Calculations on KTlMn2Cl6 (C2/c) with r²SCAN+U+rVV10 yield a spacing between the uppermost valence band and the next one of like spin of 0.00 eV.
Calculations on monoclinic KMn6(P3O10)(P2O7)2 (P21/m) with r²SCAN+U yield a spacing between the uppermost valence band and the next one of like spin of 0.00 eV.